tetragonal Al8Fe4Y(101) surface (I4/mmm), outermost layer Al, subsurface Fe2Al2 and, on the other side, outermost layer Al, subsurface YFe2Al2 | DFT-r2SCAN | mean surface energy 1.82 J/m² | mean tensile surface stress averaged over directions 0.5 N/m
orthorhombic Ga6Co5(101) surface (Immm), outermost layer Co, subsurface 2 Ga and, on the other side, outermost layer 2 Ga, subsurface 2 Co, 2 Ga and 2 Co | DFT-r2SCAN | mean surface energy 1.75 J/m² | mean tensile surface stress averaged over directions 0.8 N/m
tetragonal InHg2AgTe4(110) surface (I-42m), outermost layer AgInTe2, subsurface Hg2Te2 and, on the other side, outermost layer Hg2Te2, subsurface AgInTe2 | r2SCAN+rVV10 | mean surface energy 0.33 J/m² | mean tensile surface stress averaged over directions 0.3 N/m
Ni3S2 (R32), (01-12) surface, ending in half a plane of Ni over Ni and 2 S | DFT-r2SCAN | mean surface energy 1.00 J/m² | mean tensile surface stress averaged over directions -0.3 N/m